Calculated properties

[r²SCAN+rVV10] Li(110) (Im-3m)/Ti2O(01-11) (P-3m1): interface separation energy = 1.55 J/m², shortest interatomic distance across the interface = 1.98 Å, contact potential difference (CPD) = -0.331 eV
[r²SCAN+rVV10] TiGe2(010) (Fddd)/Ga2O3(0001) (R-3c) (remark: this method failed a lab check: work of separation): interface separation energy = 1.11 J/m²
[r²SCAN+rVV10] Pb3O4(100) (Pbam)/CaZn2P2(0001) (P-3m1): interface separation energy = 0.59 J/m², shortest interatomic distance across the interface = 2.09 Å, interface dipole barrier = -0.05 eV
[r²SCAN+rVV10] Cu3VSe4(110) (P-43m)/Dy2O3(110) (Ia-3): interface separation energy = 1.06 J/m², shortest interatomic distance across the interface = 1.85 Å, interface dipole barrier = 1.50 eV
[r²SCAN+rVV10] Cu2GeTe3(101) (Imm2)/PtSe2(0001) (P-3m1): interface separation energy = 0.52 J/m², shortest interatomic distance across the interface = 2.42 Å, contact potential difference (CPD) = -0.25 eV
[r²SCAN+rVV10] AgInS2(110) (I-42d)/PrOI(001) (P4/nmm): interface separation energy = 0.230 J/m², shortest interatomic distance across the interface = 3.41 Å, interface dipole barrier = 0.409 eV
[r²SCAN+rVV10] Cu(111) (Fm-3m)/Pr2O2S(0001) (P-3m1) (remark: this method failed a lab check: work of separation): interface separation energy = 1.10 J/m²
[r²SCAN+rVV10] MnS(100) (Fm-3m)/SrMnO3(100) (Pm-3m): interface separation energy = 2.20 J/m², shortest interatomic distance across the interface = 2.20 Å, interface dipole barrier = -1.25 eV
[r²SCAN+rVV10] MoS2(0001) (R3m)/BaBiO3(20-1) (C2/m): interface separation energy = 0.291 J/m², shortest interatomic distance across the interface = 3.17 Å, interface dipole barrier = 1.17 eV
[r²SCAN+rVV10] F-43m CuBr(110) on Fd-3m Si(110), fit 3: interface separation work (W_sep) = 1.24 J/m², shortest interatomic distance across the interface = 2.22 Å, interface dipole potential step = -0.41 eV
[r²SCAN+rVV10] Mo(110) on HfO2(001) (tetragonal zirconia structure) (remark: this method failed a lab check: a work of adhesion's change between two substrates): work of interfacial separation per unit area = 2.12 J/m², min(W_sep, 2γ_metal) = 2.12 J/m², contact angle (CA) = 112 deg
[r²SCAN+rVV10] HfZrO4(001) (P-1) [baddeleyite (001)]/ZnS(100) (F-43m): interface separation energy = 1.51 J/m², shortest interatomic distance across the interface = 1.99 Å, interface dipole barrier = -0.269 eV
[r²SCAN+rVV10] Cmce Ga(111) on R3m KNO3(11-20), fit 2 (remark: this method failed a lab check: work of separation): interface separation energy = 0.316 J/m²
[r²SCAN+rVV10] Mo(100) (Im-3m)/Pd2B(010) (Pnnm): interface separation energy = 3.81 J/m², shortest interatomic distance across the interface = 2.30 Å, contact potential difference (CPD) = -0.712 eV
[r²SCAN+rVV10] Fm-3m PbS(100) on F-43m GaSb(110): interface separation energy = 0.496 J/m², shortest interatomic distance across the interface = 2.40 Å
[r²SCAN+rVV10] GaN(110) (F-43m)/SnO2(110) (P4_2/mnm): interface separation energy = 1.09 J/m², shortest interatomic distance across the interface = 1.92 Å, interface dipole barrier = -0.26 eV